DFT results

Compound; Space group; Method; Result
Ca2Ag2Bi2Ge2O2H2S7; P2_1/m; r2SCAN+rVV10; "volume of the unit cell 714.4 Å³; number of atoms in the cell 38; volume per atom 18.80 Å³"
SnSrS2; Cm; MACE-MPA-0 (machine-learned potential); "volume of the unit cell 217.7 Å³; number of formula units Z 2"
BiRb3Br6; P2_1/c; r2SCAN+rVV10; volume of the unit cell (Z = 2) 769.8 Å³
Bi2P2S3; R-3m; RPBE; "volume of the unit cell (hexagonal axes) 513.7 Å³; number of atoms in the cell 21; volume per atom 24.46 Å³"
Cd2SeTe; P3m1; DFT (LDA); "volume of the unit cell 122.0 Å³; number of formula units Z 1"
GaGeSe; R-3m; r2SCAN+rVV10; volume of the unit cell (hexagonal axes, Z = 6) 433.3 Å³
ordered Ga0.25Al0.75N; C2/m; MACE-MPA-0 (machine-learned potential); "volume of the unit cell 139.7 Å³; number of atoms in the cell 16; volume per atom 8.731 Å³"
AgAlS2 (silver thioaluminate); P3m1; DFT-PBEsol; "volume of the unit cell 71.44 Å³; number of formula units Z 1; volume per atom 17.86 Å³"